Simulation summary

compound & space group & method & remark & result \\
\hline
monoclinic ordered SiS0.5Te0.5Se & Cm & r2SCAN+D3(BJ) & - & unit cell volume (12 atoms) 354.6 Å³ \\
tetragonal ordered MgTe0.8Se0.2 & I-4m2 & HSEsol & - & unit cell volume 630.0 Å³; number of atoms in the cell 20 \\
orthorhombic ordered Mg0.25Zn0.75O & Pmmm & DFT (PBEsol) & - & unit cell volume (8 atoms) 77.28 Å³ \\
rhombohedral K2InYI6 & R3 & r2SCAN meta-GGA & - & unit cell volume (hexagonal axes, 30 atoms) 1414 Å³ \\
rhombohedral MgCoO2 & R-3m & DFT (PBEsol) & - & unit cell volume (hexagonal axes, 12 atoms) 109.9 Å³ \\
monoclinic K2SrZn2SeS3 & Cm & HSE06 hybrid DFT & - & unit cell volume 478.0 Å³; number of formula units Z 2 \\
tetragonal Sc4GeS3 & I4/mmm & r2SCAN meta-GGA & - & unit cell volume (Z = 2) 297.3 Å³ \\
VS2 & R-3m & rVV10 & not the ground state; doubtful & unit cell volume (hexagonal axes, Z = 3) 161.4 Å³; volume per atom 17.93 Å³ \\
monoclinic Nb2Te & C2/m & r2SCAN meta-GGA & - & unit cell volume (24 atoms) 533.3 Å³ \\
cubic perovskite BaSiO3 & Pm-3m & WC & - & unit cell volume (Z = 1) 54.34 Å³ \\
monoclinic ordered Hf2IrAs0.75P0.25 & Cm & r2SCAN meta-GGA & - & unit cell volume (32 atoms) 591.7 Å³ \\
cubic YbTe & Fm-3m & optB88-vdW & - & unit cell volume (8 atoms) 247.0 Å³; volume per atom 30.88 Å³ \\
Rb2HgZnF6 & Fm-3m & PET-MAD-S 1.6 (machine-learned potential) & - & unit cell volume 640.7 Å³; number of formula units Z 4 \\
rock-salt CaO & Fm-3m & SevenNet-0 (machine-learned potential) & - & unit cell volume 113.3 Å³; number of atoms in the cell 8 \\
tetragonal Mn3PtAs & P-4m2 & SevenNet-0 (machine-learned potential) & - & unit cell volume 88.91 Å³; number of formula units Z 1; volume per atom 17.78 Å³ \\
LiGaSTe & Cc & DFT (PBEsol) & - & unit cell volume (Z = 4) 386.2 Å³ \\